compound & symmetry & system & theory & volume occupied by a single inserted Fe atom [Å³] & change in total cell magnetisation on addition of one iron atom [μB] \\
\hline
MgTa2N4 & Cmcm, orthorhombic & Fe interstitial (Fe_i) & r2SCAN & 11.1 & 2.63 \\